| formula | symmetry | case | theory | result |
|---|---|---|---|---|
| CuGeSe3 | C2/m | - | r2SCAN+rVV10 | interband ε2 (3 eV) 5.9; interband ε2 (5 eV) 8.4 |
| Ag2HgSiTeS3 | Cm | holes | HSE06+SOC | Seebeck coefficient at 900 K (doping 1e+18 per cm³) 674 μV/K; Seebeck coefficient at 900 K (doping 1e+19 per cm³) 496 μV/K; Seebeck coefficient at 900 K (doping 1e+20 per cm³) 300 μV/K; Seebeck coefficient at 900 K (doping 1e+21 per cm³) 117 μV/K |